Computed values

HSE06 run on TlSnBrF2 (Ima2) finished: computed E_gap = 3.48 eV
r2SCAN+rVV10 run on vacancy-ordered double perovskite Rb2HfBr6 (Fm-3m) finished: computed E_gap = 3.51 eV
HSE06 run on Cu3AgP8 (P-1) finished: computed E_gap = 1.45 eV
HSE06 run on barium manganese fluoride (Cmc21) finished: computed E_gap = 5.25 eV